Simulation summary

Within r2SCAN meta-GGA, TiCoNi2Al2 (Cmmm, #65) is found to have a cell volume V (Z = 2) of 145.5 Å³ and a volume per atom of 12.12 Å³. Within r2SCAN+rVV10, RbMgCl3 (P63/mmc) is found to have a unit cell volume of 257.1 Å³ and a number of atoms in the cell of 10. Within optB88-vdW, CoPt2NiSi2 (R3m, #160) is found to have a conventional cell volume (hexagonal axes) of 254.6 Å³ and a number of formula units Z of 3. Within SOGGA11, AuCuTe (Cmcm, #63) is found to have a unit cell volume (12 atoms) of 265.9 Å³ and a volume per atom of 22.16 Å³. Within SevenNet-0 (machine-learned potential), Au2In2Sb (P-3m1, #164) is found to have a unit cell volume (5 atoms) of 123.7 Å³. Within PET-OMat-S (machine-learned potential), Ga5N3As2 (R3m) is found to have a unit-cell volume (hexagonal axes, 30 atoms) of 479.3 Å³. Within DFT (PBEsol), CdHg3S4 (P3m1, #156) is found to have a unit cell volume of 202.9 Å³ and a number of formula units Z of 1. Within r2SCAN meta-GGA, TaV4Pd (Cmmm) is found to have a cell volume of 172.4 Å³ and a number of atoms in the cell of 12. SrBi2Al2O7 (R32, #155) was studied in r2SCAN meta-GGA, where its cell volume (hexagonal axes) equals 597.2 Å³ and its number of formula units Z equals 3. SrCr2F6 (P-31m, #162) was studied in DFT (PBEsol), where its unit cell volume equals 132.5 Å³ and its number of formula units Z equals 1. Am2GeMoO8 (I-4, #82) was studied in r2SCAN meta-GGA, where its cell volume V equals 306.2 Å³ and its number of formula units Z equals 2. Within HSE06 hybrid DFT, LiNbFeSn (F-43m, #216) is found to have a volume of the unit cell (Z = 4) of 224.1 Å³.